Pt2GaSe5F (Pm)
functional: r2SCAN+rVV10
magnetic moment: 0.00 μB per formula unit

Hg<sub>3</sub>BeS<sub>4</sub> (I-42m)
functional: PBEsol
total magnetization per formula unit: 0.00 μB

Pd2Mn2PtNi2 (Amm2)
functional: r²SCAN
remark: not the ground state
total magnetization per formula unit: 10.54 μB

SrCeN<sub>2</sub> (R-3m)
functional: PBE
total spin moment: 0.00 μB per formula unit

Rb2TeCl4 (I4/mmm)
functional: r2SCAN+rVV10
net moment: 0.00 μB/formula unit

HfNbC<sub>2</sub> (P4/nmm)
functional: r²SCAN
magnetic moment: 0.00 μB per formula unit

Fe<sub>2</sub>CoPt<sub>8</sub> (C2/m)
functional: BEEF-vdW
magnetic moment per formula unit: 10.36 μB

Mn6Co11Ga15 (R-3m)
functional: r²SCAN
remark: the magnetic order is undecided
total magnetization: 0.00 μB per formula unit

KYMn<sub>2</sub>O<sub>6</sub> (P-6m2)
functional: PBE
remark: another spin order may be lower
magnetic moment: 5.98 μB/formula unit

Co<sub>16</sub>MoO<sub>4</sub>(TeO<sub>6</sub>)<sub>4</sub>(TeO<sub>3</sub>)<sub>3</sub> (P1)
functional: r2SCAN+U+rVV10
net moment: 12.00 μB/formula unit

KLiY<sub>2</sub>O<sub>4</sub> (R3m)
functional: r²SCAN
total magnetic moment: 0.00 μB per formula unit

B2 CoFe
functional: PBEsol+SOC
magnetic moment: 4.49 μB per formula unit

GdCuSb2 (P4/nmm)
functional: r2SCAN+rVV10
remark: the magnetic order is undecided
magnetic moment: 0.00 μB/formula unit

Sr<sub>2</sub>Bi<sub>2</sub>O<sub>5</sub> (P2<sub>1</sub>/m)
functional: r²SCAN
magnetic moment: 0.00 μB/formula unit

Mg<sub>6</sub>MnO<sub>8</sub> (Fm-3m)
functional: PBE
remark: doubtful; other calculations of this phase find no net moment
magnetic moment: 3.0 μB/formula unit

ZrIrGe (Pnma)
functional: r²SCAN
total spin moment: 0.00 μB per formula unit